Task: estimate the HSE06+D3 result for cesium sulphate in #62.
Answer: unit cell volume (Z = 4) 549.4 Å³

Task: estimate the r²SCAN result for Nb3Co5Ga in P63/mcm.
Answer: volume of the conventional unit cell (Z = 4) 485.3 Å³